First-principles data

formula & space group & theory & volume in a learned potential, at its own relaxed structure [Å³ per atom] & formation energy in a learned potential, at its own relaxed structures [eV per atom] & energy above rivals in a learned potential, at its own relaxed structures [meV per atom] \\
\hline
monoclinic Ru2O5 & C2/c & the learned potential PET-MAD, at its own relaxed structure and not DFT's & 10.54 & -0.997 & 20 \\
cubic Mg3InC & Pm-3m & the learned potential PET-MAD, at its own relaxed structure and not DFT's & 17.98 & 0.109 & 208 \\
BaCu3PSe5 & P1 & the learned potential PET-MAD, at its own relaxed structure and not DFT's & 26.48 & -0.575 & 130 \\
monoclinic SiTe3 & C2 & the learned potential PET-MAD, at its own relaxed structure and not DFT's & 39.51 & -0.051 & 45 \\